First-principles data

r²SCAN run on Co₂Ru₅ (space group No. 8) finished: volume of the unit cell = 1968 Å³, number of atoms in the cell = 154
SevenNet-l3i5 (machine-learned potential) run on Se₂TeZn₃ (space group No. 44) finished: volume of the unit cell (Z = 2) = 306.0 Å³
r²SCAN run on Al₄Fe₅ (space group No. 139) finished: volume of the unit cell = 232.7 Å³, number of atoms in the cell = 18
r²SCAN run on rock-salt CsH (space group Fm-3m) finished: volume of the unit cell = 260.1 Å³, number of formula units Z = 4, volume per atom = 32.51 Å³
GGA-PBEsol run on Li₂RbTe₂Tl (space group No. 99) finished: volume of the unit cell (Z = 1) = 179.5 Å³, volume per atom = 29.91 Å³
r²SCAN run on Ca₄Ir (space group No. 141) finished: volume of the unit cell (Z = 4) = 671.6 Å³
r²SCAN run on K₂P₃Pd₄ (space group No. 119) finished: volume of the unit cell = 342.4 Å³, number of atoms in the cell = 18
PET-OMat-S (machine-learned potential) run on ordered PbSe₀.₅Te₀.₅ (space group No. 160) (remark: doubtful: it relaxed to a cell whose proportions differ from the given one's by over 8%) finished: volume of the unit cell (hexagonal axes) = 515.4 Å³, number of atoms in the cell = 12
GGA-PBEsol run on Cu₃O₅Zn₂ (space group No. 166) finished: volume of the unit cell (hexagonal axes, 30 atoms) = 281.4 Å³, volume per atom = 9.381 Å³
r²SCAN run on CoPd₇S₂ (space group No. 1) finished: volume of the unit cell = 146.4 Å³, number of atoms in the cell = 10
DFT-LDA run on Al₂Se₄Te (space group No. 87) finished: volume of the unit cell (14 atoms) = 345.0 Å³
r²SCAN run on AlCo₆Ge (space group No. 123) finished: volume of the unit cell = 92.56 Å³, number of atoms in the cell = 8